First-principles data

CaCo2SiB (I4mm) | DFT (r2SCAN) | Im ε_inter at ħω = 0.5 eV 21 | Im ε_inter at ħω = 0.75 eV 17 | Im ε_inter at ħω = 1 eV 21 | Im ε_inter at ħω = 1.25 eV 21 | Im ε_inter at ħω = 1.5 eV 19 | Im ε_inter at ħω = 2 eV 12
Sc5Pt2Ga5 (C2/m) | DFT (r2SCAN) | Im ε_inter at ħω = 0.5 eV 61 | Im ε_inter at ħω = 0.75 eV 35 | Im ε_inter at ħω = 1 eV 29 | Im ε_inter at ħω = 1.25 eV 28 | Im ε_inter at ħω = 1.5 eV 29 | Im ε_inter at ħω = 2 eV 19
Ni2SbSe2 (P63/mmc) | r2SCAN+rVV10 | Im ε_inter at ħω = 0.5 eV 43 | Im ε_inter at ħω = 0.75 eV 34 | Im ε_inter at ħω = 1 eV 22 | Im ε_inter at ħω = 1.25 eV 32 | Im ε_inter at ħω = 1.5 eV 22 | Im ε_inter at ħω = 2 eV 19
Sr3Ni6As2P4 (Immm) | DFT (r2SCAN) | Im ε_inter at ħω = 3 eV 5.4 | Im ε_inter at ħω = 5 eV 6.7
SrAu5Ga2 (Immm) | DFT (r2SCAN) | Im ε_inter at ħω = 3 eV 6.2 | Im ε_inter at ħω = 5 eV 5.4
LaCu2As2O4Te2 (C2/m) | DFT (r2SCAN) | Im ε_inter at ħω = 3 eV 3.7 | Im ε_inter at ħω = 5 eV 6.7
CaMgAu6 (P4/mmm) | DFT (r2SCAN) | Im ε_inter at ħω = 0.5 eV 73 | Im ε_inter at ħω = 0.75 eV 34 | Im ε_inter at ħω = 1 eV 25 | Im ε_inter at ħω = 1.25 eV 19 | Im ε_inter at ħω = 1.5 eV 12 | Im ε_inter at ħω = 2 eV 6.8
Ca2MgCu3 (P63/mmc) | DFT (r2SCAN) | Im ε_inter at ħω = 3 eV 5.6 | Im ε_inter at ħω = 5 eV 3.7
Zr6TaIr5 (Cmmm) | DFT (r2SCAN) | Im ε_inter at ħω = 3 eV 14 | Im ε_inter at ħω = 5 eV 13
La2Ni3PtSi4 (P-4m2) | DFT (r2SCAN) | Im ε_inter at ħω = 3 eV 11 | Im ε_inter at ħω = 5 eV 10
MgIrZn2 (Fm-3m) | DFT (r2SCAN) | Im ε_inter at ħω = 0.5 eV 16 | Im ε_inter at ħω = 0.75 eV 21 | Im ε_inter at ħω = 1 eV 27 | Im ε_inter at ħω = 1.25 eV 21 | Im ε_inter at ħω = 1.5 eV 12 | Im ε_inter at ħω = 2 eV 13
CaPd6Si4 (P-6m2) | DFT (r2SCAN) | Im ε_inter at ħω = 0.5 eV 49 | Im ε_inter at ħω = 0.75 eV 51 | Im ε_inter at ħω = 1 eV 40 | Im ε_inter at ħω = 1.25 eV 32 | Im ε_inter at ħω = 1.5 eV 21 | Im ε_inter at ħω = 2 eV 14
BaSr5Mg6 (Cmmm) | DFT (r2SCAN) | Im ε_inter at ħω = 3 eV 5.1 | Im ε_inter at ħω = 5 eV 1.6
ScRuPdAl (Pmmm) | DFT (r2SCAN) | Im ε_inter at ħω = 0.5 eV 52 | Im ε_inter at ħω = 0.75 eV 42 | Im ε_inter at ħω = 1 eV 31 | Im ε_inter at ħω = 1.25 eV 26 | Im ε_inter at ħω = 1.5 eV 27 | Im ε_inter at ħω = 2 eV 21
PdAg3 (I4/mmm) | DFT (r2SCAN) | Im ε_inter at ħω = 0.5 eV 5.6 | Im ε_inter at ħω = 0.75 eV 5.4 | Im ε_inter at ħω = 1 eV 14 | Im ε_inter at ħω = 1.25 eV 6.0 | Im ε_inter at ħω = 1.5 eV 7.1 | Im ε_inter at ħω = 2 eV 9.5
Na2HfReO6 (I4/m) | DFT (r2SCAN) | Im ε_inter at ħω = 3 eV 0.64 | Im ε_inter at ħω = 5 eV 2.3
BaScAs (P4/nmm) | r2SCAN+rVV10 | Im ε_inter at ħω = 0.5 eV 11 | Im ε_inter at ħω = 0.75 eV 14 | Im ε_inter at ħω = 1 eV 12 | Im ε_inter at ħω = 1.25 eV 6.1 | Im ε_inter at ħω = 1.5 eV 5.7 | Im ε_inter at ħω = 2 eV 4.7
ScCr2B2 (I4/mmm) | DFT (r2SCAN) | Im ε_inter at ħω = 3 eV 22 | Im ε_inter at ħω = 5 eV 9.8
La3Ni2Ga4 (C2/m) | DFT (r2SCAN) | Im ε_inter at ħω = 3 eV 14 | Im ε_inter at ħω = 5 eV 7.5
TiVRuAl (F-43m) | DFT (r2SCAN) | Im ε_inter at ħω = 0.5 eV 23 | Im ε_inter at ħω = 0.75 eV 9.3 | Im ε_inter at ħω = 1 eV 9.3 | Im ε_inter at ħω = 1.25 eV 9.7 | Im ε_inter at ħω = 1.5 eV 15 | Im ε_inter at ħω = 2 eV 19
Ca2YZn2 (P4/mbm) | DFT (r2SCAN) | Im ε_inter at ħω = 0.5 eV 63 | Im ε_inter at ħω = 0.75 eV 44 | Im ε_inter at ħω = 1 eV 36 | Im ε_inter at ħω = 1.25 eV 28 | Im ε_inter at ħω = 1.5 eV 25 | Im ε_inter at ħω = 2 eV 14
CaZn7Al5 (Imm2) | DFT (r2SCAN) | Im ε_inter at ħω = 3 eV 14 | Im ε_inter at ħω = 5 eV 2.8
ordered Hf0.2Ti0.8Ru (P4/mmm) | DFT (r2SCAN) | Im ε_inter at ħω = 0.5 eV 14 | Im ε_inter at ħω = 0.75 eV 19 | Im ε_inter at ħω = 1 eV 18 | Im ε_inter at ħω = 1.25 eV 17 | Im ε_inter at ħω = 1.5 eV 19 | Im ε_inter at ħω = 2 eV 36
CaPdAl5 (P4/mmm) | DFT (r2SCAN) | Im ε_inter at ħω = 3 eV 16 | Im ε_inter at ħω = 5 eV 6.7